Calculated properties

r2SCAN + SOC predicts that holes in BaSrMgTeO6 (F-43m) has a maximum PF/τ at 300 K of 32 ×10¹⁰ W/(m K² s), a maximum PF/τ at 600 K of 57 ×10¹⁰ W/(m K² s) and a maximum PF/τ at 900 K of 67 ×10¹⁰ W/(m K² s). r2SCAN+rVV10 shifted to the HSE06 gap gives vacancy-ordered double perovskite Rb2PtBr6 (Fm-3m) a direct absorption coefficient at 589 nm of 0.00 per μm and an ideal solar cell efficiency for a 0.5 μm thick absorber with direct absorption only of 7.5 %. r2SCAN gives Fe2LaPN (Cmcm) a cell parameter a of 3.772 Å, a cell length b of 10.56 Å, a lattice parameter c of 6.724 Å, a mass density of 7.332 g/cm³, an average nearest-neighbor distance of 2.059 Å and an average distance from P to its 6 nearest neighbors of 2.372 Å. r2SCAN+SOC gives the (100) Ga2Zr2La surface (I4/mmm) (6.4 Å film) a work function Φ of 3.34 eV. PET-MAD-S 1.6+D3(BJ) (machine-learned potential) gives CdSiN2 (I-42d) (-2.4% biaxial strain in the (001) plane) a cell volume per atom of 11.5 Å³ per atom. r2SCAN+rVV10 gives GaLa3Te6 (Cmc21) a net magnetic moment μ of 0.00 Bohr magnetons per atom. r2SCAN predicts that Co4ThPr (Pmmm) (remark: 4f moments left out) has a maximum local moment m_max of 1.73 μ_B, a saturation magnetic polarisation Js of 0.00 T, a magnitude of the spin polarization at the Fermi level of 0.00 % and an energy by which FM order is favored over the best competing order of -34 meV per magnetic atom. HSE06 predicts that the Cl–Zn complex (ClO–ZnCu) in cuprite (cuprous oxide) (remark: Cl_O–Zn_Cu(+2) is lower with its parts further apart) has a transition level ε(+2/+1) measured from the VBM of 0.23 eV and a transition level ε(+2/+1) measured down from the CBM of 1.80 eV. r2SCAN predicts that Pb6Se3S2 (C2/m) has a mass density of 7.902 g/cm³, an average nearest-neighbor distance of 2.971 Å, a cell parameter a of 7.213 Å, a cell length b of 12.83 Å, a lattice parameter c of 7.441 Å and a β (conventional cell) of 109.5 deg. r2SCAN+rVV10 predicts that hexagonal La (0001)/orthorhombic ZrGe2 (001) has a work of separation of 2.42 J/m², a shortest nearest-neighbor distance across the interface of 2.96 Å and a work function difference (La minus ZrGe2) of -0.944 eV. r2SCAN predicts that MnZrGeN3 (P1) has a formation energy per atom of -0.86 eV atom⁻¹. HSE06 predicts that a Ce dopant on a Zn site (CeZn) in ilmenite zinc metastannate (remark: further charges may be stable) has a transition level ε(+2/+1) measured from the VBM of 2.39 eV and a transition level ε(+2/+1) measured down from the CBM of 0.97 eV. r2SCAN predicts that CoTaZr (Fmmm) (remark: metallic, and in good metals electrons carry most of the heat) has a B/G ratio of 3.53, a speed of sound (longitudinal) of 4.70 km/s, a transverse wave speed cT of 2.13 km/s, a Debye-averaged speed of sound of 2.40 km/s, a Debye temperature θD of 281 K and a glass limit of κ_lat of 0.77 W/m-K. r2SCAN predicts that V5W2Ir (I4/mmm) has an unscreened Drude plasma frequency ħω_p of 5.10 eV, a lowest plasmon frequency of 14.84 eV, a plasmonic quality factor −ε1/ε2 at 633 nm of 0.14, a solar absorptivity of the opaque material of 35 %, a T_lum (film thickness 10 nm) of 16 % and a hyperbolic spectral bandwidth Δ(ħω) of 0.00 eV. r2SCAN+rVV10 gives Tl6IBr3F2 (C2/m) a cell volume per atom of 29.1 Å³ per atom. PBEsol predicts that InCu2LaO4 (P-3m1) (+3% biaxial strain in the (0001) plane) has a lowest zone-center optical phonon frequency (negative if imaginary) of 27.89 1/cm. r2SCAN+rVV10 gives Cu2SnTe4 (I-42m) a formation energy per atom of -0.09 eV atom⁻¹. r2SCAN+rVV10 predicts that amorphous Hf50Mg50 oxide (remark: a learned potential made the glass) has a ρ of 6.984 g/cm³, a Young's modulus (Y) of 134.204 GPa, an average cation CN of 5.542, a mean bond length of 2.067 Å and a formation energy per atom of -3.385 eV atom⁻¹. r2SCAN with HSE06 band edges predicts that interstitial H in CuGeAsS (R3m) (in the growth that favours it most) has an E_form at the VBM (q = +1) of 1.34 eV, an E_form at the VBM (q = 0) of 1.71 eV and an E_form at the VBM (q = -1) of 2.55 eV. r2SCAN gives an interstitial sodium atom at the interface of SiO2 grown on (001)-oriented Si0.75Ge0.25 (1.66×10¹⁴ per cm²) (remark: energies inside the insulator are largely the cost of charging the slab; a lone dopant may differ; an idealized interface; this method failed its lab check) a relative energy of an interstitial in the bulk of Si0.75Ge0.25 (main interface site as zero) of 2.16 eV, a ΔE (interface interstitial minus main interface site) of 0.00 eV and a relative energy of an interstitial in the bulk of SiO2 (main interface site as zero) of 1.01 eV. r2SCAN gives the (100) V2AgTlO6 surface (C2/c) (against: SiC) (remark: about 2.0 eV more on a face of like energy) a surface semilocal ionization energy of 5.78 eV and a surface electron affinity at the semilocal level of 3.13 eV. r2SCAN predicts that Sc3NiAl3Ge2 (P-62m) has an average interband ε₂ between 800 and 2500 nm of 18. r2SCAN with HSE06 band edges gives N on O's site in Li8TaNb7O24 (R3) (site 9b at 0.15 0.67 0.72) a N_unpaired (q = +3) of 0.00, a N_unpaired (q = +2) of 1, a N_unpaired (q = +1) of 0.00 and a N_unpaired (q = -1) of 0.00. strained cells' stresses (r2SCAN) predicts that Bi2Sr5O2 (P4/mmm) has a longitudinal modulus CL as entered in AMSET of 81 GPa. HSE06 gives Tm2O2(O2) (C2/m) (temperature: 300) a κL along c at 300 K (HSE06, phonon BTE) of 16.29 W/m-K. r2SCAN gives CuRhZr (Cmcm) a principal EFG component Vzz at the Cu site of 4.82 ×10²¹ V/m², a copper electric field gradient (EFG) asymmetry parameter of 0.04, an unsigned quadrupole coupling constant (QCC) of Cu of 25.7 MHz and a Cu NQR frequency ν_NQR (highest line) of 12.8 MHz. r2SCAN predicts that La3Si2 (Immm) has an interband ε2 at 3 eV of 13 and an interband ε2 at 5 eV of 8.5. r2SCAN predicts that AlMn2TaB4 (Pmmm) has a mass density of 7.808 g/cm³, an average nearest-neighbor distance of 1.998 Å, a cell parameter a of 3.009 Å, a cell length b of 3.159 Å, a lattice parameter c of 8.080 Å and an avg. NN distance at the Ta site (12 neighbors) of 2.390 Å. rSCAN gives TiSi2O6 (C2) (+3.6% uniaxial strain along [010]) (remark: doubtful) an electron effective mass m* of 5.12 m_e. r2SCAN predicts that AuGeNbO5 (P-3) has a formation energy per atom of -1.87 eV atom⁻¹. r2SCAN+U gives CuIrTaO6 (Pc) an absolute value of the spin moment μS at the Cu site (SOC included) of 0.71 μ_B and an absolute value of the spin moment μS at the Ir site (SOC included) of 0.63 μ_B. r2SCAN with HSE06 band edges predicts that an Al monovacancy (VAl) in Al2Ga3P3S3 (Pmm2) (in the growth that favours it most) has an E_form at the VBM (q = -3) of 7.54 eV.